Computed values

compound & symmetry & method & result \\
\hline
Ti4C3N & R-3m & r2SCAN meta-GGA & cell volume (hexagonal axes) 239.0 Å³; number of atoms in the cell 24; volume per atom 9.960 Å³ \\
Mg$_2$TiZn$_6$ & P6/mmm & HSE06 hybrid DFT & cell volume (Z = 1) 146.7 Å³; volume per atom 16.29 Å³ \\